Simulation summary

| crystal | space group | theory | energy above competing phases [meV/atom] |
|---|---|---|---|
| CaPaSb2 | I41/amd | r2SCAN meta-GGA | 9 |
| La3AgO5 | P21/m | r2SCAN meta-GGA | 32 |